DFT results

trirutile iron tellurate (Fe2TeO6) by r2SCAN+U -> isochoric heat capacity (50 K) 14.4 J/(mol K), isochoric heat capacity (100 K) 55.8 J/(mol K), isochoric heat capacity (200 K) 126.0 J/(mol K), isochoric heat capacity (298 K) 164.7 J/(mol K), isochoric heat capacity (600 K) 206.1 J/(mol K), isochoric heat capacity (1000 K) 217.8 J/(mol K)
Zn2SiTe4 in I-42m by r2SCAN+rVV10 -> isochoric heat capacity (50 K) 73.5 J/(mol K), isochoric heat capacity (100 K) 121.8 J/(mol K), isochoric heat capacity (200 K) 155.4 J/(mol K), isochoric heat capacity (298 K) 165.2 J/(mol K), isochoric heat capacity (600 K) 172.2 J/(mol K), isochoric heat capacity (1000 K) 173.6 J/(mol K)
Cu2Al3 in P-3m1 by r2SCAN -> isochoric heat capacity (50 K) 21.0 J/(mol K), isochoric heat capacity (100 K) 61.0 J/(mol K), isochoric heat capacity (200 K) 100.0 J/(mol K), isochoric heat capacity (298 K) 112.5 J/(mol K), isochoric heat capacity (600 K) 121.5 J/(mol K), isochoric heat capacity (1000 K) 123.5 J/(mol K)
Na3SnSi3O9F in C2/m by r2SCAN -> isochoric heat capacity (50 K) 46 J/(mol K), isochoric heat capacity (100 K) 126 J/(mol K), isochoric heat capacity (200 K) 235 J/(mol K), isochoric heat capacity (298 K) 296 J/(mol K), isochoric heat capacity (600 K) 376 J/(mol K), isochoric heat capacity (1000 K) 405 J/(mol K)
Sr4TiRuO8 in Cmmm by r2SCAN -> isochoric heat capacity (50 K) 55 J/(mol K), isochoric heat capacity (100 K) 141 J/(mol K), isochoric heat capacity (200 K) 242 J/(mol K), isochoric heat capacity (298 K) 288 J/(mol K), isochoric heat capacity (600 K) 330 J/(mol K), isochoric heat capacity (1000 K) 343 J/(mol K)
MgCuAl2 in Cmcm by r2SCAN -> isochoric heat capacity (50 K) 15.6 J/(mol K), isochoric heat capacity (100 K) 49.6 J/(mol K), isochoric heat capacity (200 K) 81.2 J/(mol K), isochoric heat capacity (298 K) 90.4 J/(mol K), isochoric heat capacity (600 K) 97.2 J/(mol K), isochoric heat capacity (1000 K) 98.8 J/(mol K)
ZnV2S4 in Ima2 by r2SCAN -> isochoric heat capacity (50 K) 25.2 J/(mol K), isochoric heat capacity (100 K) 77.0 J/(mol K), isochoric heat capacity (200 K) 135.1 J/(mol K), isochoric heat capacity (298 K) 154.7 J/(mol K), isochoric heat capacity (600 K) 169.4 J/(mol K), isochoric heat capacity (1000 K) 172.9 J/(mol K)
MgCo2V2O8 in C2/m by r2SCAN+U -> isochoric heat capacity (50 K) 23 J/(mol K), isochoric heat capacity (100 K) 88 J/(mol K), isochoric heat capacity (200 K) 187 J/(mol K), isochoric heat capacity (298 K) 239 J/(mol K), isochoric heat capacity (600 K) 296 J/(mol K), isochoric heat capacity (1000 K) 313 J/(mol K)
VIr3 in Pm-3m by r2SCAN -> isochoric heat capacity (50 K) 26.0 J/(mol K), isochoric heat capacity (100 K) 64.8 J/(mol K), isochoric heat capacity (200 K) 88.8 J/(mol K), isochoric heat capacity (298 K) 94.4 J/(mol K), isochoric heat capacity (600 K) 98.4 J/(mol K), isochoric heat capacity (1000 K) 99.2 J/(mol K)
ScIn(PO4)2 in I-4m2 by r2SCAN -> isochoric heat capacity (50 K) 19 J/(mol K), isochoric heat capacity (100 K) 72 J/(mol K), isochoric heat capacity (200 K) 150 J/(mol K), isochoric heat capacity (298 K) 196 J/(mol K), isochoric heat capacity (600 K) 259 J/(mol K), isochoric heat capacity (1000 K) 283 J/(mol K)
Ba2Zn2As3 in C2/m by r2SCAN+rVV10 -> isochoric heat capacity (50 K) 75.6 J/(mol K), isochoric heat capacity (100 K) 133.7 J/(mol K), isochoric heat capacity (200 K) 162.4 J/(mol K), isochoric heat capacity (298 K) 168.7 J/(mol K), isochoric heat capacity (600 K) 172.9 J/(mol K), isochoric heat capacity (1000 K) 174.3 J/(mol K)
AgGaCr4S8 in F-43m by r2SCAN -> isochoric heat capacity (50 K) 53 J/(mol K), isochoric heat capacity (100 K) 151 J/(mol K), isochoric heat capacity (200 K) 267 J/(mol K), isochoric heat capacity (298 K) 308 J/(mol K), isochoric heat capacity (600 K) 337 J/(mol K), isochoric heat capacity (1000 K) 344 J/(mol K)
BaAlGeH in P3m1 by r2SCAN -> isochoric heat capacity (50 K) 26.4 J/(mol K), isochoric heat capacity (100 K) 48.4 J/(mol K), isochoric heat capacity (200 K) 66.4 J/(mol K), isochoric heat capacity (298 K) 75.2 J/(mol K), isochoric heat capacity (600 K) 89.2 J/(mol K), isochoric heat capacity (1000 K) 95.2 J/(mol K)
CsSr(N3)3 in C2/c by r2SCAN -> isochoric heat capacity (50 K) 65 J/(mol K), isochoric heat capacity (100 K) 123 J/(mol K), isochoric heat capacity (200 K) 168 J/(mol K), isochoric heat capacity (298 K) 191 J/(mol K), isochoric heat capacity (600 K) 228 J/(mol K), isochoric heat capacity (1000 K) 250 J/(mol K)
Y6RhO12 in R-3 by r2SCAN -> isochoric heat capacity (50 K) 51 J/(mol K), isochoric heat capacity (100 K) 154 J/(mol K), isochoric heat capacity (200 K) 304 J/(mol K), isochoric heat capacity (298 K) 378 J/(mol K), isochoric heat capacity (600 K) 445 J/(mol K), isochoric heat capacity (1000 K) 464 J/(mol K)
barium cobalt niobate (Ba3CoNb2O9) in P-3m1 by r2SCAN+U -> isochoric heat capacity (50 K) 60 J/(mol K), isochoric heat capacity (100 K) 152 J/(mol K), isochoric heat capacity (200 K) 258 J/(mol K), isochoric heat capacity (298 K) 306 J/(mol K), isochoric heat capacity (600 K) 354 J/(mol K), isochoric heat capacity (1000 K) 366 J/(mol K)
half-Heusler TaCoSn in F-43m by r2SCAN -> isochoric heat capacity (50 K) 16.8 J/(mol K), isochoric heat capacity (100 K) 43.5 J/(mol K), isochoric heat capacity (200 K) 63.9 J/(mol K), isochoric heat capacity (298 K) 69.6 J/(mol K), isochoric heat capacity (600 K) 73.5 J/(mol K), isochoric heat capacity (1000 K) 74.4 J/(mol K)
CaZn2Sb2 in P-3m1 by r2SCAN+rVV10 -> isochoric heat capacity (50 K) 53.0 J/(mol K), isochoric heat capacity (100 K) 94.5 J/(mol K), isochoric heat capacity (200 K) 115.5 J/(mol K), isochoric heat capacity (298 K) 120.5 J/(mol K), isochoric heat capacity (600 K) 123.5 J/(mol K), isochoric heat capacity (1000 K) 124.5 J/(mol K)
6H-Ba3CaIr2O9 in C2/c by r2SCAN -> isochoric heat capacity (50 K) 82 J/(mol K), isochoric heat capacity (100 K) 162 J/(mol K), isochoric heat capacity (200 K) 260 J/(mol K), isochoric heat capacity (298 K) 308 J/(mol K), isochoric heat capacity (600 K) 354 J/(mol K), isochoric heat capacity (1000 K) 366 J/(mol K)
stannite-type Cu2CdSiTe4 by r2SCAN+rVV10 -> isochoric heat capacity (50 K) 84.0 J/(mol K), isochoric heat capacity (100 K) 142.4 J/(mol K), isochoric heat capacity (200 K) 179.2 J/(mol K), isochoric heat capacity (298 K) 189.6 J/(mol K), isochoric heat capacity (600 K) 196.8 J/(mol K), isochoric heat capacity (1000 K) 198.4 J/(mol K)
potassium fluoride (KF) in Pm-3m by r2SCAN -> isochoric heat capacity (50 K) 13.2 J/(mol K), isochoric heat capacity (100 K) 31.8 J/(mol K), isochoric heat capacity (200 K) 44.0 J/(mol K), isochoric heat capacity (298 K) 47.0 J/(mol K), isochoric heat capacity (600 K) 49.2 J/(mol K), isochoric heat capacity (1000 K) 49.6 J/(mol K) [observed: KF (Fm-3m): heat capacity 49.1 J/(mol K) (298 K)]
calcium metavanadate (CaV2O6) in C2/m by r2SCAN -> isochoric heat capacity (50 K) 23.4 J/(mol K), isochoric heat capacity (100 K) 66.6 J/(mol K), isochoric heat capacity (200 K) 129.6 J/(mol K), isochoric heat capacity (298 K) 163.8 J/(mol K), isochoric heat capacity (600 K) 203.4 J/(mol K), isochoric heat capacity (1000 K) 216.0 J/(mol K) [observed: heat capacity 166.8 J/(mol K) (single crystal, 298 K)]
ZnRh2Te4 in Fd-3m by r2SCAN+rVV10 -> isochoric heat capacity (50 K) 57.4 J/(mol K), isochoric heat capacity (100 K) 121.1 J/(mol K), isochoric heat capacity (200 K) 158.2 J/(mol K), isochoric heat capacity (298 K) 166.6 J/(mol K), isochoric heat capacity (600 K) 172.9 J/(mol K), isochoric heat capacity (1000 K) 173.6 J/(mol K)
CdSiN2 in Pna21 by r2SCAN -> isochoric heat capacity (50 K) 11.6 J/(mol K), isochoric heat capacity (100 K) 26.0 J/(mol K), isochoric heat capacity (200 K) 49.2 J/(mol K), isochoric heat capacity (298 K) 66.0 J/(mol K), isochoric heat capacity (600 K) 87.6 J/(mol K), isochoric heat capacity (1000 K) 94.8 J/(mol K)